First-principles data

crystal  space group  theory  result
Ag1 Ga1 S4 Si1  I-4  r2SCAN  elastic constant (C16) -1.4 GPa
verneite (Na2Ca3Al2F14)  -  r2SCAN  elastic constant (C11) 95.5 GPa; elastic constant (C12) 46.2 GPa; elastic constant (C44) 32.9 GPa
MgNi6Ge6  P6/mmm  r2SCAN  elastic constant (C11) 220 GPa; elastic constant (C12) 101 GPa; elastic constant (C13) 98.8 GPa; elastic constant (C33) 339 GPa; elastic constant (C44) 44.6 GPa
As2 Cd1 F12 O4 S2  Fdd2  r2SCAN  elastic constant (C44) 8.1 GPa; elastic constant (C55) 9.3 GPa; elastic constant (C66) 16.4 GPa
Co2 Ni1 O4 Si1  Cm  r²SCAN+U  elastic constant (C46) -21.6 GPa
CdSnBi2 intermetallic  I-42d  r²SCAN+rVV10  elastic constant (C11) 46.3 GPa; elastic constant (C12) 29.3 GPa; elastic constant (C13) 31.2 GPa; elastic constant (C33) 49.9 GPa; elastic constant (C44) 19.9 GPa; elastic constant (C66) 19.5 GPa
SbAs3Se6  P21/m  r²SCAN+rVV10  elastic constant (C46) 8.8 GPa
Ti4Pd2Zn5 intermetallic  P2/m  r2SCAN  elastic constant (C46) -4.3 GPa
TiCr2Mn3 intermetallic  P4/mmm  r2SCAN  elastic constant (C11) 143 GPa; elastic constant (C12) 55.9 GPa; elastic constant (C13) 48.9 GPa; elastic constant (C33) 130 GPa; elastic constant (C44) 87.9 GPa; elastic constant (C66) 79.3 GPa
Ta4VMo3  Pmmm  r2SCAN  elastic constant (C44) 104 GPa; elastic constant (C55) 57.7 GPa; elastic constant (C66) 64.8 GPa
MgAgAu4Al2 intermetallic  R-3m  r2SCAN  elastic constant (C11) 173 GPa; elastic constant (C12) 109 GPa; elastic constant (C13) 94.5 GPa; elastic constant (C33) 182 GPa; elastic constant (C44) 19.4 GPa; elastic constant (C14) -21.3 GPa
Ge2 P1 Se3 Y6  C2/m  r2SCAN  elastic constant (C46) -7.0 GPa
B2 O5 Zn2  P-1  r2SCAN  elastic constant (C45) -12.9 GPa; elastic constant (C46) 6.9 GPa; elastic constant (C56) -10.7 GPa
Ag4Al5 intermetallic  P-1  r2SCAN  elastic constant (C11) 138 GPa; elastic constant (C12) 82.5 GPa; elastic constant (C13) 75.6 GPa; elastic constant (C22) 125 GPa; elastic constant (C23) 81.1 GPa; elastic constant (C33) 157 GPa
Mg2Cu2Zn intermetallic  C2/c  r2SCAN  elastic constant (C11) 136 GPa; elastic constant (C12) 52.8 GPa; elastic constant (C13) 57.5 GPa; elastic constant (C22) 105 GPa; elastic constant (C23) 59.4 GPa; elastic constant (C33) 98.0 GPa
Fe2 S3 Te1  Pm  r2SCAN  elastic constant (C46) 10.3 GPa
MgIBr  C2/m  r²SCAN+rVV10  elastic constant (C46) -5.4 GPa
As1 Ca2 Cl1 O4  Pbcm  r2SCAN  elastic constant (C44) 37.9 GPa; elastic constant (C55) 28.7 GPa; elastic constant (C66) 41.5 GPa
V3Ir2Pt intermetallic  P4/mmm  r2SCAN  elastic constant (C11) 504 GPa; elastic constant (C12) 85.3 GPa; elastic constant (C13) 196 GPa; elastic constant (C33) 435 GPa; elastic constant (C44) 157 GPa; elastic constant (C66) 67.0 GPa
MgSn2Se4  C2  r²SCAN+rVV10  elastic constant (C11) 33.7 GPa; elastic constant (C12) 13.3 GPa; elastic constant (C13) 15.9 GPa; elastic constant (C22) 20.3 GPa; elastic constant (C23) 23.2 GPa; elastic constant (C33) 77.8 GPa
strontium gallium niobium oxide (SrGaNbO5)  C2/c  r2SCAN  elastic constant (C44) 34.4 GPa; elastic constant (C55) 90.2 GPa; elastic constant (C66) 48.7 GPa; elastic constant (C15) 57.4 GPa; elastic constant (C25) 11.5 GPa; elastic constant (C35) -16.9 GPa
TiCoIrZn intermetallic  F-43m  r2SCAN  elastic constant (C11) 252 GPa; elastic constant (C12) 163 GPa; elastic constant (C44) 116 GPa
bismuth zirconium selenide (BiZr2Se6)  C2/m  r²SCAN+rVV10  elastic constant (C44) 15.4 GPa; elastic constant (C55) 22.9 GPa; elastic constant (C66) 17.1 GPa; elastic constant (C15) 12.7 GPa; elastic constant (C25) 1.2 GPa; elastic constant (C35) 15.3 GPa
potassium lithium thulium fluoride (KLiTmF5)  P2_1/c  r2SCAN  elastic constant (C11) 98.9 GPa; elastic constant (C12) 39.9 GPa; elastic constant (C13) 52.0 GPa; elastic constant (C22) 91.4 GPa; elastic constant (C23) 35.8 GPa; elastic constant (C33) 115 GPa
Y4Ni3Sn intermetallic  Pmm2  r2SCAN  elastic constant (C44) 29.4 GPa; elastic constant (C55) 21.8 GPa; elastic constant (C66) 39.9 GPa
HfCu2Zn  P63/mmc  r2SCAN  elastic constant (C11) 229 GPa; elastic constant (C12) 112 GPa; elastic constant (C13) 84.9 GPa; elastic constant (C33) 264 GPa; elastic constant (C44) 54.8 GPa
Cu1 La1 S1 Se2 Sr1  Cmcm  r²SCAN+rVV10  elastic constant (C44) 13.9 GPa; elastic constant (C55) 33.8 GPa; elastic constant (C66) 39.8 GPa
ScRhIrZn intermetallic  Pmmm  r2SCAN  elastic constant (C44) 75.8 GPa; elastic constant (C55) 94.8 GPa; elastic constant (C66) 91.7 GPa
lanthanum nickel rhodium arsenide (La2NiRh4As3)  P-4m2  r2SCAN  elastic constant (C11) 206 GPa; elastic constant (C12) 93.6 GPa; elastic constant (C13) 126 GPa; elastic constant (C33) 222 GPa; elastic constant (C44) 64.2 GPa; elastic constant (C66) 37.2 GPa
PtSbTe  Pmn21  r²SCAN+rVV10  elastic constant (C11) 164 GPa; elastic constant (C12) 80.3 GPa; elastic constant (C13) 68.3 GPa; elastic constant (C22) 140 GPa; elastic constant (C23) 87.6 GPa; elastic constant (C33) 170 GPa
Ag1 B2 O6 P1  C2/c  r²SCAN+rVV10  elastic constant (C46) -6.0 GPa
C3H4Cl2CuN2S  P2_1/c  r²SCAN+rVV10  elastic constant (C44) 20.3 GPa; elastic constant (C55) 13.8 GPa; elastic constant (C66) 9.5 GPa; elastic constant (C15) -0.9 GPa; elastic constant (C25) 1.3 GPa; elastic constant (C35) -2.5 GPa